compound; symmetry; theory; remark; magnetic moment [μB per atom]; measured
B4Fe4Nd; P42/n, No. 86; DFT (r2SCAN); 4f moments left out; 0.00; B4Fe4Nd (phase not stated): saturation moment per atom = 0.189 μB (4.2 K, magnetisation in 1.8 T)